Simulation summary

According to strained cells' levels (r²SCAN, without spin-orbit coupling), AgAlTe2 (space group I-42d) (temperature: 600, bands: hse06, carriers: holes, doping: 19) has a hole deformation potential of 1.9 eV.